Computed values

HfPV (space group Pnma) by DFT-r2SCAN -> constant-volume heat capacity at 50 K 11.1 J/(mol K), constant-volume heat capacity at 100 K 32.4 J/(mol K), constant-volume heat capacity at 200 K 56.7 J/(mol K), constant-volume heat capacity at 298 K 65.4 J/(mol K), constant-volume heat capacity at 600 K 72.3 J/(mol K), constant-volume heat capacity at 1000 K 73.8 J/(mol K)
ClHOSr (space group P6_3mc) by DFT-r2SCAN -> constant-volume heat capacity at 50 K 22.0 J/(mol K), constant-volume heat capacity at 100 K 45.6 J/(mol K), constant-volume heat capacity at 200 K 67.6 J/(mol K), constant-volume heat capacity at 298 K 77.2 J/(mol K), constant-volume heat capacity at 600 K 87.2 J/(mol K), constant-volume heat capacity at 1000 K 90.8 J/(mol K)
SSeZr (space group P3m1) by r2SCAN+rVV10 -> constant-volume heat capacity at 50 K 19.2 J/(mol K), constant-volume heat capacity at 100 K 43.5 J/(mol K), constant-volume heat capacity at 200 K 63.6 J/(mol K), constant-volume heat capacity at 298 K 69.3 J/(mol K), constant-volume heat capacity at 600 K 73.5 J/(mol K), constant-volume heat capacity at 1000 K 74.4 J/(mol K)
Rh3Te2 (space group Cmcm) by DFT-r2SCAN -> constant-volume heat capacity at 50 K 47.5 J/(mol K), constant-volume heat capacity at 100 K 92.0 J/(mol K), constant-volume heat capacity at 200 K 115.0 J/(mol K), constant-volume heat capacity at 298 K 120.0 J/(mol K), constant-volume heat capacity at 600 K 123.5 J/(mol K), constant-volume heat capacity at 1000 K 124.5 J/(mol K)
Cl2Hg3Te2 (space group I2_13) by r2SCAN+rVV10 -> constant-volume heat capacity at 50 K 103.6 J/(mol K), constant-volume heat capacity at 100 K 147.0 J/(mol K), constant-volume heat capacity at 200 K 166.6 J/(mol K), constant-volume heat capacity at 298 K 170.8 J/(mol K), constant-volume heat capacity at 600 K 173.6 J/(mol K), constant-volume heat capacity at 1000 K 174.3 J/(mol K)
LiMnO4V (space group Cmcm) by r2SCAN+U -> constant-volume heat capacity at 50 K 15.4 J/(mol K), constant-volume heat capacity at 100 K 53.2 J/(mol K), constant-volume heat capacity at 200 K 104.3 J/(mol K), constant-volume heat capacity at 298 K 130.2 J/(mol K), constant-volume heat capacity at 600 K 159.6 J/(mol K), constant-volume heat capacity at 1000 K 168.7 J/(mol K)
AsGe (space group R3m) by r2SCAN+rVV10 -> constant-volume heat capacity at 50 K 15.0 J/(mol K), constant-volume heat capacity at 100 K 29.6 J/(mol K), constant-volume heat capacity at 200 K 42.6 J/(mol K), constant-volume heat capacity at 298 K 46.2 J/(mol K), constant-volume heat capacity at 600 K 49.0 J/(mol K), constant-volume heat capacity at 1000 K 49.6 J/(mol K)
HfIn2O5 (space group Pnma) by DFT-r2SCAN -> constant-volume heat capacity at 50 K 32.0 J/(mol K), constant-volume heat capacity at 100 K 74.4 J/(mol K), constant-volume heat capacity at 200 K 131.2 J/(mol K), constant-volume heat capacity at 298 K 159.2 J/(mol K), constant-volume heat capacity at 600 K 187.2 J/(mol K), constant-volume heat capacity at 1000 K 194.4 J/(mol K)
Ba2Bi2Sr (space group P-3m1) by r2SCAN+rVV10 -> constant-volume heat capacity at 50 K 87.0 J/(mol K), constant-volume heat capacity at 100 K 113.0 J/(mol K), constant-volume heat capacity at 200 K 121.5 J/(mol K), constant-volume heat capacity at 298 K 123.5 J/(mol K), constant-volume heat capacity at 600 K 124.5 J/(mol K), constant-volume heat capacity at 1000 K 124.5 J/(mol K)
Ba2CaMgAl2F14 (space group C2/c) by DFT-r2SCAN -> constant-volume heat capacity at 50 K 74 J/(mol K), constant-volume heat capacity at 100 K 188 J/(mol K), constant-volume heat capacity at 200 K 338 J/(mol K), constant-volume heat capacity at 298 K 408 J/(mol K), constant-volume heat capacity at 600 K 472 J/(mol K), constant-volume heat capacity at 1000 K 488 J/(mol K)
Ca3Pd2 (space group R-3) by DFT-r2SCAN -> constant-volume heat capacity at 50 K 54.0 J/(mol K), constant-volume heat capacity at 100 K 95.0 J/(mol K), constant-volume heat capacity at 200 K 116.0 J/(mol K), constant-volume heat capacity at 298 K 120.5 J/(mol K), constant-volume heat capacity at 600 K 123.5 J/(mol K), constant-volume heat capacity at 1000 K 124.5 J/(mol K)
Au3C6CdKN6 (space group P312) by DFT-r2SCAN -> constant-volume heat capacity at 50 K 119 J/(mol K), constant-volume heat capacity at 100 K 196 J/(mol K), constant-volume heat capacity at 200 K 286 J/(mol K), constant-volume heat capacity at 298 K 326 J/(mol K), constant-volume heat capacity at 600 K 367 J/(mol K), constant-volume heat capacity at 1000 K 393 J/(mol K)
Pd3As2S8 (space group P-3m1) by r2SCAN+rVV10 -> constant-volume heat capacity at 50 K 81 J/(mol K), constant-volume heat capacity at 100 K 162 J/(mol K), constant-volume heat capacity at 200 K 254 J/(mol K), constant-volume heat capacity at 298 K 287 J/(mol K), constant-volume heat capacity at 600 K 315 J/(mol K), constant-volume heat capacity at 1000 K 321 J/(mol K)
Fe6GaSi (space group P4/mmm) by DFT-r2SCAN -> constant-volume heat capacity at 50 K 24.8 J/(mol K), constant-volume heat capacity at 100 K 93.6 J/(mol K), constant-volume heat capacity at 200 K 160.0 J/(mol K), constant-volume heat capacity at 298 K 180.0 J/(mol K), constant-volume heat capacity at 600 K 194.4 J/(mol K), constant-volume heat capacity at 1000 K 197.6 J/(mol K)
Ba4Br6O (space group P6_3mc) by r2SCAN+rVV10 -> constant-volume heat capacity at 50 K 151 J/(mol K), constant-volume heat capacity at 100 K 221 J/(mol K), constant-volume heat capacity at 200 K 256 J/(mol K), constant-volume heat capacity at 298 K 266 J/(mol K), constant-volume heat capacity at 600 K 272 J/(mol K), constant-volume heat capacity at 1000 K 274 J/(mol K)
CoO8P2Ti (space group P-1) by r2SCAN+U -> constant-volume heat capacity at 50 K 23 J/(mol K), constant-volume heat capacity at 100 K 72 J/(mol K), constant-volume heat capacity at 200 K 148 J/(mol K), constant-volume heat capacity at 298 K 193 J/(mol K), constant-volume heat capacity at 600 K 258 J/(mol K), constant-volume heat capacity at 1000 K 282 J/(mol K)